Simulation summary

YRhCu [P-6m2] / r²SCAN / interband ε2 at 3 eV: 15 / interband ε2 at 5 eV: 5.5